{"compound": "BaMgSiO₄", "space_group": "P6₃, #173", "method": "DFT-r2SCAN", "cell volume [Å³]": 631.7, "number of atoms in the cell": 42}
{"compound": "Ga₃As₂Sb", "space_group": "I4̄m2, #119", "method": "AM05", "unit-cell volume (12 atoms) [Å³]": 296.3, "volume per atom [Å³]": 24.69}
{"compound": "CsPbAsSe₃", "space_group": "P2₁3, #198", "method": "r2SCAN+rVV10", "volume of the conventional unit cell [Å³]": 889.7, "number of formula units Z": 4}
{"compound": "HfAg₄", "space_group": "I4/m, #87", "method": "DFT-r2SCAN", "volume of the unit cell (Z = 2) [Å³]": 177.1, "volume per atom [Å³]": 17.71}